DFT results

## Sn$_6$Te$_5$Se in C2/m, #12
DFT (r2SCAN) results
unit cell volume (24 atoms): 754.6 Å³

## ScTiGe$_4$ in Amm2, #38
DFT (r2SCAN) results
unit cell volume: 206.2 Å³
number of formula units Z: 2

## ordered PbS$_{0.5}$Se$_{0.5}$ in P4/mmm, #123
PET-OMAD-S (machine-learned potential) results
unit cell volume (4 atoms): 108.4 Å³
volume per atom: 27.11 Å³

## Mg$_8$TiBe$_8$Sn$_{15}$P$_{32}$ in P$\bar{4}$, #81
r2SCANh results
unit cell volume: 1413 Å³
number of atoms in the cell: 64